Simulation summary

TlCu3S2 (space group C2/m) | HSE06 | calculated band gap Eg: 1.1 eV
C₈H₁₄N₄O₄S₂Zn (space group No. 15) | r2SCAN+rVV10 | conduction-band density-of-states effective mass: 11 m_0 | conduction-band effective DOS at 300 K: 9e+20 cm⁻³ | splitting between the lowest and second-lowest conduction bands: 0.00 eV | hole effective mass mp*: 6.2 m_0 | valence band DOS mass: 7.0 m_0 | effective DOS Nv (T = 300 K): 4.6e+20 cm⁻³